## rhombohedral Al8C3N4 [R-3m, rhombohedral]
r²SCAN + SOC results
remark: The undoped crystal's own electrons and holes change the coefficient by 10 μV/K or more up to 10²¹ per cm³ at 300 K, up to 10²¹ at 600 K and up to 10²¹ at 900 K, and the second set's often at heavier doping and lower temperature too. Those values, of which some even have their sign reversed, hang on the overlap, and on giving electrons and holes the same relaxation time. r2SCAN can close a real gap. HSE06 gives these bands no gap
undoped thermopower S at 300 K with relaxation time inversely proportional to the DOS: 0 uV/K
undoped thermopower S at 600 K with relaxation time inversely proportional to the DOS: -12 uV/K
undoped thermopower S at 900 K with relaxation time inversely proportional to the DOS: -34 uV/K

## orthorhombic MgSi [Cmcm, orthorhombic]
r2SCAN meta-GGA results
mean Mg Bader volume: 6.7 Å3
mean Si Bader volume: 30.5 Å3

## monoclinic Sc6SiP2Se3 [C2/m, monoclinic]
r2SCAN meta-GGA results
ΔH_f: -1.68 eV/atom

## rhombohedral In4GaP3As2 [R3m, rhombohedral], +3% uniaxial strain along [11-20]
DFT (PBEsol) results
remark: without LO-TO splitting
highest phonon wavenumber at q = 0 (without LO–TO splitting): 322 1/cm

## monoclinic La3Au7Ge4 [C2/m, monoclinic]
r2SCAN meta-GGA results
C46: -19.6 GPa

## K2UO3S [Immm]
r²SCAN shifted to the HSE06 gap results
n_∞: 1.93
clamped-ion dielectric permittivity ε(∞): 3.71
RI at 589 nm: 2.02
double refraction at long wavelengths: 0.171
double refraction for 589 nm light: 0.290
Abbe coefficient: 10

## Ni3GaSb [P-6m2], (11-20) surface
RPBE results
DFT-RPBE adsorption energy E_ads of H: -0.44 eV
energy of adsorption of CH3 (GGA-RPBE): 0.92 eV
RPBE adsorption energy of H relative to that of CH3: -1.35 eV

## hexagonal GaHfTa2N2 [P63/mmc, hexagonal]
r2SCAN meta-GGA results
C_abs/V of a small sphere in water (400–700 nm): 11 μm²/μm³
C_abs/V of a small sphere in water (700–1350 nm): 4.9 μm²/μm³

## hexagonal Y3NiAlS7 [P63, hexagonal]
r2SCAN meta-GGA results
Al-site V_zz: -0.20 ×10²¹ V/m²
asymmetry parameter of the electric field gradient at Al: 0.00
magnitude of the Al quadrupole coupling constant: 0.715 MHz
position of the highest-frequency peak in the aluminum NQR spectrum: 0.215 MHz

## pyrite-type NiS2 [Pa-3]
vdW-DF3-opt2 results
compression modulus: 107 GPa
expt.: bulk modulus 109 GPa (vaesite, isothermal, linear P-V fit to 4 GPa, static compression)

## Cr4Rh3Pt [Pmma]
r2SCAN meta-GGA results
Cr 3d partial density of states at the Fermi level per eV per Cr atom: 0.84
Rh 4d partial density of states at the Fermi level per eV per Rh atom: 0.63
Pt 5d partial density of states at the Fermi level per eV per Pt atom: 0.39

## cubic CoMnCr4S8 [F-43m, cubic], at 600 K
r2SCAN meta-GGA results
3rd-order/2nd-order force ratio in percent for thermal displacements with classical statistics: 23
percentage contribution of four-phonon processes to the scattering of heat-carrying phonons: 8
Wigner coherence term as a percentage of total κ_L: 4